Computed values

formula; symmetry; method; result
CoPd4PtSi3; Pm; DFT-PBEsol; "volume of the unit cell (9 atoms) 122.5 Å³; volume per atom 13.61 Å³"
Ni5Cr2Ag5O12; C2; PBE+U; cell volume (Z = 2) 536.2 Å³
Ti2ZrC3; I4/mmm; PET-MAD-S 1.6 (machine-learned potential); "unit cell volume (12 atoms) 135.6 Å³; volume per atom 11.30 Å³"
ordered HgTe0.25Se0.75; P-43m; Stillinger-Weber (force field); "conventional cell volume 235.8 Å³; number of atoms in the cell 8"
Ti2Co3Al3; P4mm; DFT-PBEsol; "volume of the conventional unit cell 103.9 Å³; number of atoms in the cell 8"
BiSb3Te6; Pm; r2SCAN+D4; unit cell volume (Z = 1) 336.7 Å³
ZnCaK4Te4; I222; DFT-r2SCAN; "conventional cell volume 779.8 Å³; number of formula units Z 2"
Sn2O3; R-3; DFT-r2SCAN; "unit cell volume (hexagonal axes) 532.3 Å³; number of atoms in the cell 30; volume per atom 17.74 Å³"
PtPdAs4; P2_1/c; r2SCAN+rVV10; "cell volume V 215.6 Å³; number of formula units Z 2"
ZnSiN2; R3m; SevenNet-0 (machine-learned potential); unit-cell volume (hexagonal axes, 12 atoms) 129.8 Å³
SnPbZrTiO6; Imm2; DFT-PBEsol; unit cell volume (20 atoms) 267.1 Å³
Hf5ZrN6; P-6; PET-OMat-S (machine-learned potential); "unit cell volume 154.3 Å³; number of formula units Z 1"
ReTlF6; R-3m; DFT-r2SCAN; "conventional cell volume (hexagonal axes) 408.0 Å³; number of atoms in the cell 24; volume per atom 17.00 Å³"
Cd3ZnSeTe3; R3m; DFT (LDA); "volume of the unit cell (hexagonal axes) 729.7 Å³; number of atoms in the cell 24; volume per atom 30.40 Å³"
Al4Y4O11; P1; DFT-r2SCAN; unit cell volume (19 atoms) 202.9 Å³
AlCu3Ag4; Pmm2; DFT-PBEsol; "unit cell volume 116.2 Å³; number of atoms in the cell 8"
Ta2NbN3; P-6; DFT-PBEsol; "unit cell volume 67.38 Å³; number of atoms in the cell 6"
L12 PtFe3; Pm-3m; DFT-r2SCAN; "volume of the conventional unit cell 52.48 Å³; number of atoms in the cell 4"
TbPdGa2; Cmcm; DFT-r2SCAN; unit-cell volume (Z = 4) 293.6 Å³
SnHgNa2Se4; I-4; r2SCAN+rVV10; "unit cell volume 477.4 Å³; number of formula units Z 2; volume per atom 29.84 Å³"
NbTiHfGe; P4mm; DFT (LDA); unit cell volume (4 atoms) 66.84 Å³
Ba3Ge2Si2; Immm; DFT-PBEsol; "cell volume V 398.4 Å³; number of formula units Z 2; volume per atom 28.45 Å³"
Sn4SeS3; Cm; r2SCAN+rVV10; "unit cell volume 399.5 Å³; number of formula units Z 2; volume per atom 24.97 Å³"
Ag4Ca3I10; C2/m; DFT-r2SCAN; volume of the conventional unit cell (34 atoms) 1318 Å³
HfMg2SiO6; R3; DFT-PBE; "unit cell volume (hexagonal axes) 308.2 Å³; number of atoms in the cell 30; volume per atom 10.27 Å³"
SnCdO3; C2/m; DFT-PBEsol; "conventional cell volume 279.3 Å³; number of atoms in the cell 20"
rock-salt CdTe; Fm-3m; DFT-r2SCAN; "unit cell volume 223.9 Å³; number of atoms in the cell 8"
HfGeTe4; Cmc2_1; rev-vdW-DF2; "cell volume 705.4 Å³; number of formula units Z 4"
Cr2S3; Pbcn; DFT-r2SCAN; conventional cell volume (20 atoms) 332.6 Å³
PtSn2SSe5; P3m1; optB86b-vdW; "unit cell volume 213.1 Å³; number of atoms in the cell 9"
Ca2RbCsSb2; P4mm; r2SCAN+rVV10; "volume of the unit cell 249.2 Å³; number of formula units Z 1"
SnKI2Br; Amm2; DFT-r2SCAN; "unit cell volume (Z = 4) 925.5 Å³; volume per atom 46.27 Å³"